Ba3InN (space group C2/m) by r2SCAN+rVV10 => logarithmic derivative of the magnetic moment with respect to volume 0.22, hydrostatic bulk modulus 20.7 GPa
Lu5Re2O12 (space group C2/m, no. 12) by HSE06 hybrid DFT => magnitude of the largest Re magnetic moment within atomic spheres 0.24 Bohr magnetons
Hf3TaNi12 (space group P4/mmm) by r2SCAN meta-GGA => interband ε_2 at 3 eV 27, interband ε_2 at 5 eV 8.3
Mg2Ni3O8 (space group P6_3mc, no. 186) by r2SCAN+U => minimum Ni–O interatomic distance 1.84 Å, minimum Mg–O interatomic distance 1.89 Å
Tl2Pb2Te3 (space group R-3m, no. 166) by r2SCAN+rVV10 => area-averaged γ of the equilibrium crystal shape (ECS) 0.32 J/m2, percentage of total facet area from the dominant form in the equilibrium morphology 34 %, flatness of the Wulff polyhedron 1.4, elongation of the Wulff shape 1, Wulff shape sphericity Ψ 0.90, ΔE_f (5 nm particle) -0.325 eV/atom
Ac4NiRhBr2 (space group P2/m, no. 10) by r2SCAN+rVV10 => density of electronic states at ε_F 0.49 per eV per atom
Cs2Fe2HfO3(PO4)2 (space group R3, no. 146) by HSE06 hybrid DFT => net magnetization 0.00 Bohr magnetons per atom
TiNb2S4 (space group C2/m, no. 12) by r2SCAN meta-GGA => minimum Nb–S interatomic distance 2.45 Å, minimum Ti–S interatomic distance 2.45 Å
qtz-C8H4F6N4Zn by r2SCAN+rVV10 => mean Zn Bader volume 10.5 Å³, mean C Bader volume 8.2 Å³, mean N Bader volume 12.9 Å³, mean H Bader volume 6.7 Å³, mean F Bader volume 15.3 Å³
Ca2PaPuAs4 (space group P2/m) by r2SCAN+rVV10 => Pa magnetic moment 0.07 Bohr magnetons, Pu magnetic moment 4.78 Bohr magnetons
AlGaN (Al fraction 0.5)/GaN heterostructure grown on GaN(0001) by HSE06 + SOC => conduction band offset ΔE_c (positive if lower in Al0.5Ga0.5N) -0.567 eV, calculated bandgap of Al0.5Ga0.5N 4.12 eV, calculated bandgap of GaN 3.22 eV
C6H8Mn3O10P2 (space group P2_1/c, no. 14) by HSE06 hybrid DFT => calculated band gap E_g 4.50 eV